DFT results

NiPtSe2 (Pnnm) was studied in HSE06, where its density of states N(E) averaged over approximately E_F ± 0.2 eV equals 0.305 states/eV per atom.

Ta8Co (I4/mmm) (-2% (001) biaxial strain) was studied in r²SCAN, where its density of states N(E) averaged over approximately E_F ± 0.2 eV equals 0.794 states/eV per atom, its E(ε) − E(0) equals 12.84 meV/atom and its mean biaxial stress (tension positive) equals -6.388 GPa.

ZrCuAl (10-10) (P-62m) (thickness t = 5.7 Å) was studied in HSEsol, where its density of states N(E) averaged over approximately E_F ± 0.2 eV equals 0.863 states/eV per atom.

Within HSE06, Ca2Zn4AlSn3 (C222) (remark: doubtful) is found to have a density of states N(E) averaged over approximately E_F ± 0.2 eV of 0.187 states/eV per atom.

Within TM, Pt2AgGa2 (P-3m1) is found to have a density of states N(E) averaged over approximately E_F ± 0.2 eV of 0.343 states/eV per atom.

Within LDA, Mg4Cu3In (P4/mmm) is found to have a density of states N(E) averaged over approximately E_F ± 0.2 eV of 0.283 states/eV per atom.

Within PBEsol+SOC, TiMnCo6 (P4/mmm) (+1.5% (001) biaxial strain) (remark: doubtful) is found to have a density of states N(E) averaged over approximately E_F ± 0.2 eV of 1.136 states/eV per atom, a highest spin moment of any atom of 2.121 Bohr magnetons and a magnitude of the largest atomic orbital magnetic moment of 0.042 Bohr magnetons.

Sn2TiSe6 (R-3) was studied in LDA, where its density of states N(E) averaged over approximately E_F ± 0.2 eV equals 0.438 states/eV per atom.

Within GAM, the (110) surface of TiTaMoAl (P4mm) (11.5 Å film) is found to have a density of states N(E) averaged over approximately E_F ± 0.2 eV of 0.787 states/eV per atom.

Within SCAN, ZrNi5 (Cmmm) (cell parameters taken from TiNi5) is found to have a density of states N(E) averaged over approximately E_F ± 0.2 eV of 0.887 states/eV per atom.

Within HSE12s, MgHf3N4 (Pm-3m) is found to have a density of states N(E) averaged over approximately E_F ± 0.2 eV of 0.128 states/eV per atom, a modulus of rigidity (Hill average) of 193.1 GPa, a Hill Young's modulus E_H of 467.6 GPa, a C11 of 536.7 GPa, a C12 of 136.0 GPa and a C44 of 188.4 GPa.

Within r²SCAN, Ge4C (110) (C2/m) (thickness t = 10.8 Å) is found to have a density of states N(E) averaged over approximately E_F ± 0.2 eV of 0.171 states/eV per atom.

In experiments on ZrSi2 (orthorhombic, Cmcm), the Young's modulus is 234.8 GPa. ZrSi2 (P6222) was studied in r²SCAN, where its density of states N(E) averaged over approximately E_F ± 0.2 eV equals 0.403 states/eV per atom, its modulus of rigidity (Hill average) equals 104.8 GPa, its Hill Young's modulus E_H equals 250.0 GPa, its C11 equals 274.6 GPa, its C12 equals 61.53 GPa and its C13 equals 47.52 GPa.

NbWTa2Si4 (Pmm2) was studied in r2SCAN+D3(BJ)+SOC, where its density of states N(E) averaged over approximately E_F ± 0.2 eV equals 0.419 states/eV per atom.

Within r²SCAN, AgCu2Sn (I-4m2) is found to have a density of states N(E) averaged over approximately E_F ± 0.2 eV of 0.254 states/eV per atom, an average band velocity magnitude at E_F of 10.22 10⁵ m/s, a directionally averaged bare plasma frequency of 7.448 eV, a basal-plane Drude plasma energy ħω_p of 7.575 eV, a Drude ħω_p (c-axis component) of 7.186 eV and a (ρλ)_avg over directions of 10.64 10⁻¹⁶ Ω m².

La4Au3Pb (Pmm2) (on the lattice of La4Au3Ge) was studied in r²SCAN, where its density of states N(E) averaged over approximately E_F ± 0.2 eV equals 0.879 states/eV per atom, its modulus of rigidity (Hill average) equals 15.59 GPa, its Hill Young's modulus E_H equals 43.89 GPa, its Poisson's ratio (Hill) equals 0.408, its longitudinal sound velocity v_l (polycrystalline) equals 3.151 km s⁻¹ and its shear sound speed (polycrystalline) equals 1.243 km s⁻¹.